crystal & symmetry & case & theory & remark & result \\
\hline
non-crystalline Ge6Sb34Se60 & - & - & r2SCAN+rVV10 & a learned potential made the glass & vibrational entropy at 300 K 5.32 k_B per atom; zero-point energy 22.9 meV/atom \\
hexagonal Cd2Tb & P6/mmm & - & DFT-r2SCAN & - & energy above hull 0.0 meV/atom; states at Fermi level 0.62 per eV per atom; unenhanced Sommerfeld coefficient 4.38 mJ/(mol K²); density 8.76 g/cm³; net moment without 4f moments 0.19 μB per formula unit \\
tetragonal CoCuGa2Ir2Ti2 & P-4m2 & - & DFT-r2SCAN & - & energy above hull 26 meV/atom; cohesive energy 5.38 eV/atom; states at Fermi level 0.55 per eV per atom; unenhanced Sommerfeld coefficient 10.32 mJ/(mol K²); density 11.2 g/cm³; formation energy with spin-orbit coupling -0.636 eV/atom \\
tetragonal Mg2Rh3Zr & P4/mmm & - & DFT-r2SCAN & - & energy above hull 43 meV/atom; cohesive energy 4.96 eV/atom; states at Fermi level 0.30 per eV per atom; unenhanced Sommerfeld coefficient 4.26 mJ/(mol K²); density 7.84 g/cm³ \\
langbeinite-type K2Ni2O12S3 & - & - & r2SCAN+U & - & vibrational entropy (50 K) 38 J/(mol K); vibrational entropy (100 K) 124 J/(mol K); vibrational entropy (200 K) 274 J/(mol K); vibrational entropy (298 K) 390 J/(mol K); vibrational entropy (600 K) 648 J/(mol K); vibrational entropy (1000 K) 868 J/(mol K) \\
orthorhombic Ag4GeTe4 & Cmcm & - & r2SCAN+rVV10 & - & energy above hull 57 meV/atom; cohesive energy 2.99 eV/atom; states at Fermi level 0.05 per eV per atom; unenhanced Sommerfeld coefficient 1.17 mJ/(mol K²); density 6.62 g/cm³; formation energy with spin-orbit coupling -0.009 eV/atom \\
tetragonal GeMgSr & P4/nmm & - & DFT-r2SCAN & - & isochoric heat capacity (50 K) 25.2 J/(mol K); isochoric heat capacity (100 K) 51.0 J/(mol K); isochoric heat capacity (200 K) 66.9 J/(mol K); isochoric heat capacity (298 K) 71.1 J/(mol K); isochoric heat capacity (600 K) 73.8 J/(mol K); isochoric heat capacity (1000 K) 74.4 J/(mol K) \\
Pd8CuSi2 & Immm & (001) surface, 5.7 Å film & PBEsol+DMFT & - & electronic heat capacity coefficient γ 17.56 mJ/(mol K²) \\